DFT results

K6BrCl5 (C2/m, no. 12) was studied in r2SCAN+rVV10, where its electron effective mass m* equals 0.44 m₀. Fr3(B12H12)Cl (R-3m) was studied in r²SCAN, where its electron effective mass m* equals 0.42 m₀. Zn2FeSbO6 (R3, no. 146) was studied in r2SCAN+U, where its electron effective mass m* equals 4.80 m₀. Within r2SCAN+rVV10, CsDyMnS3 (Cmcm, no. 63) is found to have an electron effective mass m* of 2.50 m₀. Within r²SCAN, Y3O3S (R-3) is found to have an electron effective mass m* of 0.63 m₀. Within GGA-PBEsol, Li3Mg2BiO6 (C2/m) is found to have an electron effective mass m* of 0.54 m₀. Within rev-vdW-DF2, AgPO2 (Pm, no. 6) (remark: doubtful) is found to have an electron effective mass m* of 0.68 m₀. Within r2SCAN+rVV10, C19H13ClN2 (P-1) is found to have an electron effective mass m* of 3.20 m₀. Within LDA (VWN), ZrRhBi (F-43m, no. 216) (remark: doubtful) is found to have an electron effective mass m* of 0.70 m₀. columbite-type SnO2 (-1.5% isotropic strain within the (100) plane) was studied in HSE, where its electron effective mass m* equals 0.22 m₀. Experiment gives unstrained SnO2 (P42/mnm) an electron mass of 0.3 m_e (density-of-states). Within HSE, BaAlBO3F2 (P63/m, no. 176) (pressure: 8 GPa) (remark: doubtful) is found to have an electron effective mass m* of 0.45 m₀. Within GGA-PBEsol, AgAlTiSe4 (I-4, no. 82) is found to have an electron effective mass m* of 0.90 m₀. RbK2ReO4 (I-4, no. 82) was studied in r²SCAN (remark: doubtful), where its electron effective mass m* equals 2.95 m₀. Within r2SCAN+rVV10, CdZn3S2Se2 (Amm2) is found to have an electron effective mass m* of 0.15 m₀. C10H12Cl2O4 (P21/c, no. 14) was studied in r2SCAN+rVV10, where its electron effective mass m* equals 4.10 m₀. Within r2SCAN+rVV10, TlTcCl4 (P-1, no. 2) is found to have an electron effective mass m* of 2.80 m₀. Ca3Sn2S7 (P63, no. 173) was studied in r2SCAN+rVV10, where its electron effective mass m* equals 4.10 m₀. hexagonal CdS was studied in r2SCAN, without spin-orbit coupling, over all directions, where its electron effective mass m* equals 0.17 m₀. Experimentally, it has an electron mass of 0.21 m_e (average weighted mass). Ba2Ta2O7 (Cmcm, no. 63) was studied in HSE06 with spin-orbit coupling where it matters, over all directions, where its electron effective mass m* equals 1.60 m₀. BiScO3 (C2/c) was studied in r²SCAN, where its electron effective mass m* equals 0.55 m₀. TeSnO4 (P213) was studied in LDA, where its electron effective mass m* equals 0.94 m₀. LuScAl2O6 (R3, no. 146) was studied in r2SCAN+D3(BJ)-ATM (remark: doubtful), where its electron effective mass m* equals 4.01 m₀. Within r²SCAN, Na5GaGe2 (P21/m, no. 11) is found to have an electron effective mass m* of 0.16 m₀. Within r2SCAN+rVV10, C16H16N2O5S (P21, no. 4) is found to have an electron effective mass m* of 4.40 m₀. Within vdW-DF2, CI2OS (P21/c) (remark: doubtful) is found to have an electron effective mass m* of 0.75 m₀. Rb2KRuOF5 (I4mm) was studied in r²SCAN, where its electron effective mass m* equals 26.00 m₀. KLaHf2O6 (P4/mmm) was studied in mBEEF (remark: doubtful), where its electron effective mass m* equals 1.44 m₀. Within r²SCAN, ordered Si0.5Ge0.1Sn0.4 (I-4m2, no. 119) is found to have an electron effective mass m* of 0.11 m₀. Within GGA-PBEsol, LiTaO2 (P63/mmc, no. 194) (remark: doubtful) is found to have an electron effective mass m* of 1.41 m₀. Within r²SCAN, Sr4OF6 (P42/nmc, no. 137) is found to have an electron effective mass m* of 0.57 m₀. Within r2SCAN+U, BaZnMnF6 (P312, no. 149) is found to have an electron effective mass m* of 0.54 m₀. Within r2SCAN+U, CaV(PO4)2 (C2/m, no. 12) is found to have an electron effective mass m* of 8.70 m₀.